| compound | space group | case | experiment | method | remark | result |
|---|---|---|---|---|---|---|
| WTaGeSi$_{3}$ | Amm2 | - | - | PBEsol | - | intrinsic resistivity at 300 K 13.2 micro-ohm cm |
| YMg3Ga2 | Immm | - | - | r²SCAN | - | −ΔE for reaction with Mg(s) 0.00 eV per Mg atom; relative mass increase Δm/m$_{0}$ for the first Mg uptake step 0.0 % |
| Sr2Cu4Zn5 | Fmmm | - | - | r²SCAN | - | bulk modulus B 61 GPa |
| Au$_{7}$In$_{6}$Sb$_{2}$ (0001) | P-3m1 | 18.7 Å slab | - | r2SCAN+SOC | doubtful: it includes the strain energy of another functional's geometry | surface formation energy 0.39 J m⁻² |
| WAl$_{6}$ | Cmcm | - | - | r²SCAN | - | spectral reflectance R(λ) at 450 nm 56 %; spectral reflectance R(λ) at 550 nm 54 %; spectral reflectance R(λ) at 633 nm 54 %; spectral reflectance R(λ) at 650 nm 54 % |
| WReS$_{3}$Te | P3m1 | - | - | r2SCAN+D3(BJ) | - | lowest q = 0 optical phonon frequency ν$_{opt}$ (minus sign if imaginary) 21.53 cm⁻¹ |
| full-Heusler MnCo$_{2}$Al | - | - | saturation moment per atom 1 μB | PBEsol | - | magnetic moment per atom 1.00 Bohr magnetons per atom |
| HfTaSe3Te | P3m1 | Sb substituting for Te, 1 in 4 | - | HSE06+D3(BJ) | - | average DOS within approximately ±0.4 eV of the Fermi level 0.302 states/eV per atom |
| LiCdBO$_{3}$ (110) | P-1 | 8.8 Å slab | - | HSE06 | - | computed smallest direct gap 3.948 eV |
| C$_{16}$H$_{10}$AgClN$_{4}$O$_{6}$ | P-1 | - | - | r2SCAN+rVV10 | - | formation energy relative to the convex hull 505 meV per atom; cohesion energy 4.98 eV/atom; density 2.00 g/cm^3 |
| Mg2BN2Br | C2/c | at 600 K | - | r²SCAN | - | phononic part of the thermal conductivity 2.3 W/mK; isotopically pure lattice thermal conductivity 2.3 W/mK; lattice contribution to the thermal conductivity with 100 nm grains 2.0 W/mK; lattice heat diffusivity 0.97 mm²/s; isochoric volumetric heat capacity 2.37 MJ/(m³ K); heat-capacity-weighted anharmonic linewidth (% of frequency) 4.7 |
| Cl6Cs2LiSb | No. 225 | - | - | derived from HSE06, and from the study of self-trapping (r2SCAN+rVV10, with the carrier's self-interaction removed), with any spin-orbit correction | - | computed band gap (including any spin-orbit correction) minus the self-trapped hole level depth 1.64 eV |
| AsS | Pbcn | phosphorus at the sulfur position, Wyckoff 8d, x = 0.12, y = 0.07, z = 0.67, optimal growth conditions for forming this defect | - | r2SCAN+rVV10 with HSE06 band edges | further charges may be stable | defect formation energy of the +1 charge state for E$_{F}$ at the valence band edge 1.14 eV; defect formation energy of the -1 charge state for E$_{F}$ at the valence band edge 1.36 eV |
| AgSe$_{2}$O$_{5}$ | C2/c | -4.5% (001) biaxial strain | - | r2SCAN+D3(BJ) | - | longest center-to-vertex distance in the Se coordination polyhedron 1.835 Å; strain perpendicular to the (001) plane 6.097 % |
| NbIrCu$_{4}$ | F-43m | - | - | HISS | - | G$_{VRH}$ 91.41 GPa; modulus of elasticity (Hill average) 240.9 GPa; elastic stiffness constant C$_{11}$ 378.0 GPa; elastic stiffness constant C$_{12}$ 141.1 GPa; elastic stiffness constant C$_{44}$ 76.79 GPa; Hill-averaged Poisson ratio 0.318 |
| Cu$_{2}$GaBS$_{4}$ | I-4 | free holes | - | HSE06 + spin-orbit coupling | - | thermoelectric power (TEP) at 600 K with doping of 1e+18 per cubic centimetre 727 μV/K; thermoelectric power (TEP) at 600 K with doping of 1e+19 per cubic centimetre 529 μV/K; thermoelectric power (TEP) at 600 K with doping of 1e+20 per cubic centimetre 335 μV/K; thermoelectric power (TEP) at 600 K with doping of 1e+21 per cubic centimetre 163 μV/K |